Simulation summary

With HSE06, we obtain for Al_Si-B_Si in alpha-quartz SiO2 (P3_221, No. 154) (remark: the host may rearrange around Al_Si–B_Si(0)) a magnetic moment (q = 0) of 0 μ_B. With r2SCAN+U, we obtain for monoclinic TiCrO4 (P2/c, No. 13) a valence band edge splitting ΔE_v between spin channels of 0.90 eV and an energy separation between the spin-up and spin-down conduction band minima of 1.72 eV. Calculations on orthorhombic AuYSrTe2S (Cmcm, No. 63) with HSE06 yield a calculated bandgap energy of 1.37 eV. Calculations on tetragonal CoGe4 (I4/mmm, No. 139) with r²SCAN yield a mean Bader effective charge Q_B of Co of -0.22 e and a mean Bader effective charge Q_B of Ge of 0.05 e. With r2SCAN+rVV10, we obtain for monoclinic GaKRb2Br4 (P2/m, No. 10) an electron density-of-states effective mass of 0.88 m_0, an effective conduction band density of states (300 K) of 2.1e+19 per cm³, an energy separation to the next conduction band of 0.79 eV, a hole effective mass of 4.3 m_0, a hole density-of-states effective mass of 7.1 m_0 and an effective density of states in the valence band at 300 K of 4.7e+20 per cm³. With HSE06+SOC, we obtain for conduction electrons in tetragonal Ti3PtSr4O12 (P4/m, No. 83) a Seebeck coefficient α for a doping density of 1e+18/cm³ at 300 K of -483 uV/K, a Seebeck coefficient α for a doping density of 1e+19/cm³ at 300 K of -286 uV/K, a Seebeck coefficient α for a doping density of 1e+20/cm³ at 300 K of -98 uV/K and a Seebeck coefficient α for a doping density of 1e+21/cm³ at 300 K of -35 uV/K. Calculations on the P_Se defect in Th3P4-type La3Se4 (12.5% P) with HISS yield a density of states within about 0.4 eV of the Fermi energy of 0.395 states/eV per atom. With r²SCAN, we obtain for hexagonal Pb3NiLa5 (P6_3/mcm, No. 193) a formation enthalpy of -0.68 eV atom⁻¹.